First-principles data

Calculations on Pm₂O₃ (promethia) in R3̄c with DFT-r2SCAN (remark: 4f levels left out) yield a calculated band gap of 4.41 eV.
Calculations on the ordered Hf₀.₅Ti₀.₅Si (010) surface in P2₁/m (t_film = 7.4 Å) with DFT-PBE yield a work function φ of 3.75 eV.